DFT results

HfTaMnFe (F-43m) by DFT-r2SCAN => plasma energy ħω_p 3.03 eV, r.m.s. Fermi speed 4.92 ×10⁵ m/s, ρλ 28.3 ×10⁻¹⁶ Ω m²
Pb8ZnB6O18 (R-3, rhombohedral) by DFT-r2SCAN => E above hull 6 meV/atom, atomisation energy per atom 5.33 eV atom⁻¹, density 7.11 g/cm^3, formation energy with SOC -1.855 eV atom⁻¹
CoNi3 (Pm-3m, cubic), on the lattice of Ni3Sn by DFT-PBEsol => softest optical mode frequency at q = 0 (negative if unstable) 140.2 cm-1
monoclinic ZnV2O6(001)/monoclinic BiVO4(110) heterojunction, coincidence cell 3 by r2SCAN+rVV10 with HSE06 band edges => valence-band offset (ZnV2O6 minus BiVO4) -0.741 eV, conduction-band offset (ZnV2O6 minus BiVO4) -0.296 eV
Ir3ErB2 (P6/mmm, hexagonal) by DFT-r2SCAN => plasma energy ħω_p 4.29 eV, r.m.s. Fermi speed 5.65 ×10⁵ m/s, ρλ 16.2 ×10⁻¹⁶ Ω m², lowest Drude plasma frequency 3.31 eV, largest principal plasma frequency 5.77 eV, figure of merit ρλ along the optimal transport axis 9.48 ×10⁻¹⁶ Ω m²
Al2CoS4 (Fd-3m, cubic) by DFT-r2SCAN => mean Bader basin volume V_Bader of Co 13.2 Å³, mean Bader basin volume V_Bader of Al 4.6 Å³, mean Bader basin volume V_Bader of S 25.4 Å³
InAu3Cu3Ag (P-6m2, hexagonal), 1 + 1 superlattice by DFT-PBEsol (remark: doubtful: the k-mesh, or the interpolation on it, may be too coarse) => DOS within ~0.4 eV of E_F 0.265 states/eV per atom
CuSiO3·H2O dioptase by HSE06+D3 => c33 180 GPa, c44 45.5 GPa, c66 44.2 GPa